Co1 Mo4 Nb1 (Cmm2, No. 35) (biaxial ε∥ = +2.4%, (001) plane) was studied in DFT-r2SCAN, where its longest Co–neighbour distance in the first coordination sphere equals 2.877 Å and its out-of-plane strain ε⊥ for the (001) orientation equals -2.344 %.
Within DFT-PBEsol, Co3 Ir1 (Imm2, No. 44) is found to have a longest Co–neighbour distance in the first coordination sphere of 2.573 Å.